First-principles data

L21 GaNi2Sc / r2SCAN / hull distance 26 meV per atom / cohesion energy 4.60 eV per atom / density of states at the Fermi energy 0.57 per eV per atom / unrenormalised electronic heat capacity coefficient 5.40 mJ/(mol K²) / theoretical density 7.18 g/cc
AuPtCa3 (space group P2_1/c) / r2SCAN / hull distance 36 meV per atom / cohesion energy 3.88 eV per atom / density of states at the Fermi energy 0.50 per eV per atom / unrenormalised electronic heat capacity coefficient 5.90 mJ/(mol K²) / theoretical density 6.32 g/cc / heat of formation with spin-orbit effects included -0.785 eV per atom
Sn3F8 (space group P2_1/c) / r2SCAN+rVV10 / vibrational entropy at 50 K 38 J/(mol K) / vibrational entropy at 100 K 109 J/(mol K) / vibrational entropy at 200 K 230 J/(mol K) / vibrational entropy at 298 K 320 J/(mol K) / vibrational entropy at 600 K 497 J/(mol K) / vibrational entropy at 1000 K 635 J/(mol K)
Sc2Cu2Zn15 (space group R-3m) / r2SCAN / hull distance 21 meV per atom / cohesion energy 2.20 eV per atom / density of states at the Fermi energy 0.36 per eV per atom / unrenormalised electronic heat capacity coefficient 16.1 mJ/(mol K²) / theoretical density 7.16 g/cc
melt-quenched amorphous (HfO2)0.654(La2O3)0.117(Y2O3)0.117(SiO2)0.111 / r2SCAN+rVV10 (remark: a learned potential made the glass) / vibrational entropy at 300 K 2.55 k_B per atom / ZPE 66.0 meV per atom
NiCoSc2C (space group P4/mmm) / r2SCAN / hull distance 130 meV per atom / cohesion energy 5.36 eV per atom / density of states at the Fermi energy 0.53 per eV per atom / unrenormalised electronic heat capacity coefficient 6.20 mJ/(mol K²) / theoretical density 5.06 g/cc
melt-quenched amorphous (ZnO)0.806(WO3)0.147(Ga2O3)0.047 / r2SCAN+rVV10 (remark: a learned potential made the glass) / vibrational entropy at 300 K 2.77 k_B per atom / ZPE 62.8 meV per atom
Sn3Rh9Y3P2 (space group P-62m) / r2SCAN / hull distance 0.0 meV per atom / cohesion energy 5.49 eV per atom / density of states at the Fermi energy 0.40 per eV per atom / unrenormalised electronic heat capacity coefficient 16.0 mJ/(mol K²) / theoretical density 9.37 g/cc / heat of formation with spin-orbit effects included -0.910 eV per atom
Ga5NiIr6, thin (001)-oriented layer, slab thickness ca. 13 Å, Miller indices {110} referred to the underlying cubic lattice / PBEsol+DMFT / linear specific heat coefficient γ 22.93 mJ/(mol K²)
AlSbSe4 (space group C2/m) / r2SCAN+rVV10 / vibrational entropy at 50 K 27.0 J/(mol K) / vibrational entropy at 100 K 78.0 J/(mol K) / vibrational entropy at 200 K 160.2 J/(mol K) / vibrational entropy at 298 K 215.4 J/(mol K) / vibrational entropy at 600 K 316.8 J/(mol K) / vibrational entropy at 1000 K 392.4 J/(mol K)
Sr3BCNCl2 (space group Pnma) / r2SCAN / constant-volume heat capacity at 50 K 50.4 J/(mol K) / constant-volume heat capacity at 100 K 106.4 J/(mol K) / constant-volume heat capacity at 200 K 149.6 J/(mol K) / constant-volume heat capacity at 298 K 166.4 J/(mol K) / constant-volume heat capacity at 600 K 185.6 J/(mol K) / constant-volume heat capacity at 1000 K 193.6 J/(mol K)
FeIrZn (space group Cmcm) / r2SCAN / hull distance 61 meV per atom / cohesion energy 4.60 eV per atom / density of states at the Fermi energy 0.46 per eV per atom / unrenormalised electronic heat capacity coefficient 3.27 mJ/(mol K²) / theoretical density 13.06 g/cc / heat of formation with spin-orbit effects included -0.175 eV per atom
Ga3La5Ca (space group P6_3/mcm) / r2SCAN / hull distance 38 meV per atom / cohesion energy 3.83 eV per atom / density of states at the Fermi energy 0.84 per eV per atom / unrenormalised electronic heat capacity coefficient 17.82 mJ/(mol K²) / theoretical density 5.99 g/cc
NbCo (space group Pm-3m) / PBEsol+DMFT / linear specific heat coefficient γ 25.58 mJ/(mol K²)
BN (space group F-43m) / r2SCAN / vibrational entropy at 50 K 0.0 J/(mol K) / vibrational entropy at 100 K 0.2 J/(mol K) / vibrational entropy at 200 K 2.2 J/(mol K) / vibrational entropy at 298 K 6.4 J/(mol K) / vibrational entropy at 600 K 24.6 J/(mol K) / vibrational entropy at 1000 K 45.0 J/(mol K); vs measured: BN (α, hexagonal, P63/mmc): standard entropy = 15 J/(mol K)
Co5Ir2 (space group C2/m) / PBEsol+DMFT / linear specific heat coefficient γ 61.432 mJ/(mol K²)
Al3MoSc4 (space group I4/mmm) / r2SCAN / hull distance 20 meV per atom / cohesion energy 4.44 eV per atom / density of states at the Fermi energy 0.39 per eV per atom / unrenormalised electronic heat capacity coefficient 7.28 mJ/(mol K²) / theoretical density 3.88 g/cc
Sr2Zn2In3 (space group Cmcm) / r2SCAN / hull distance 110 meV per atom / cohesion energy 2.35 eV per atom / density of states at the Fermi energy 0.53 per eV per atom / unrenormalised electronic heat capacity coefficient 8.82 mJ/(mol K²) / theoretical density 5.68 g/cc
PtV3Hf2 (space group R-3m) / PBEsol+DMFT / linear specific heat coefficient γ 14.082 mJ/(mol K²)
V5Ti (space group P2/m) / PBEsol+DMFT / linear specific heat coefficient γ 33.876 mJ/(mol K²)
NbTe (space group P-6m2) / PBEsol+DMFT / linear specific heat coefficient γ 4.292 mJ/(mol K²)
Zn5NiSc6 (space group Cmmm) / r2SCAN / hull distance 6 meV per atom / cohesion energy 3.43 eV per atom / density of states at the Fermi energy 0.64 per eV per atom / unrenormalised electronic heat capacity coefficient 18.0 mJ/(mol K²) / theoretical density 5.05 g/cc
AuNiY3 (space group C2/m) / r2SCAN / hull distance 114 meV per atom / cohesion energy 4.55 eV per atom / density of states at the Fermi energy 0.95 per eV per atom / unrenormalised electronic heat capacity coefficient 11.20 mJ/(mol K²) / theoretical density 7.14 g/cc / heat of formation with spin-orbit effects included -0.475 eV per atom
Au2YBa (space group P4/mmm) / r2SCAN / hull distance 62 meV per atom / cohesion energy 4.06 eV per atom / density of states at the Fermi energy 0.86 per eV per atom / unrenormalised electronic heat capacity coefficient 8.16 mJ/(mol K²) / theoretical density 9.54 g/cc / heat of formation with spin-orbit effects included -0.830 eV per atom
LaPbO (space group P4/nmm) / r2SCAN / hull distance 0.0 meV per atom / cohesion energy 5.54 eV per atom / density of states at the Fermi energy 0.21 per eV per atom / unrenormalised electronic heat capacity coefficient 1.50 mJ/(mol K²) / theoretical density 8.26 g/cc / heat of formation with spin-orbit effects included -2.367 eV per atom
Gd2Zn2O5 (space group Pm) / PET-OMat, harmonic, on a structure that the potential relaxed and DFT didn't / upper-to-lower edge frequency ratio of the lowest phonon band gap (machine-learning potential, 1 if no gap) 1 / vibrational zero-point energy calculated with a machine learning force field 51.8 meV per atom / vibrational contribution to the entropy at T = 298 K (ML potential) 222.3 J/(mol K)
Ag7Cr (space group Fm-3m) / r2SCAN / hull distance 85 meV per atom / cohesion energy 2.86 eV per atom / density of states at the Fermi energy 0.26 per eV per atom / unrenormalised electronic heat capacity coefficient 4.96 mJ/(mol K²) / theoretical density 9.73 g/cc
In3Au2IrY3 (space group P-62m) / r2SCAN / hull distance 0.0 meV per atom / cohesion energy 4.58 eV per atom / density of states at the Fermi energy 0.60 per eV per atom / unrenormalised electronic heat capacity coefficient 12.60 mJ/(mol K²) / theoretical density 9.90 g/cc / heat of formation with spin-orbit effects included -0.879 eV per atom
CuLaPF (space group P4/nmm) / r2SCAN / hull distance 0.0 meV per atom / cohesion energy 5.24 eV per atom / density of states at the Fermi energy 0.04 per eV per atom / unrenormalised electronic heat capacity coefficient 0.40 mJ/(mol K²) / theoretical density 6.36 g/cc
Al2Ti6O, thin (0001)-oriented layer, slab thickness of about 9 Å, indexed in the ordered cell, Ti atoms nearest the surface replaced with Sn / PBEsol+DMFT / linear specific heat coefficient γ 18.279 mJ/(mol K²)
SnNi2Sc6 (space group Immm) / r2SCAN / hull distance 13 meV per atom / cohesion energy 4.53 eV per atom / density of states at the Fermi energy 0.52 per eV per atom / unrenormalised electronic heat capacity coefficient 10.98 mJ/(mol K²) / theoretical density 4.55 g/cc / heat of formation with spin-orbit effects included -0.448 eV per atom
Cu9Al4 intermetallic / r2SCAN / relative formation volume -3.79 % / formation enthalpy ΔH_f -289 kJ/mol / signed distance to the convex hull of competing phases (negative if stable) -25 kJ/mol / Young's modulus 204 GPa / bulk elastic modulus 147 GPa / shear modulus 80 GPa